DFT results

Ni<sub>4</sub>FeS<sub>4</sub> (#121) by r2SCAN+SOC → magnetic anisotropy energy -0.059 meV per magnetic atom
NaCa<sub>3</sub>RuO<sub>6</sub> (#167) by r2SCAN+SOC → magnetic anisotropy energy 0.14 meV per magnetic atom